Q: What does G0W0@r²SCAN (with r²SCAN's spin-orbit coupling added) give for chalcopyrite AgGaTe2?
A: The computed G₀W₀+SOC gap difference Eg(direct) − Eg(fundamental) is 0.00 eV.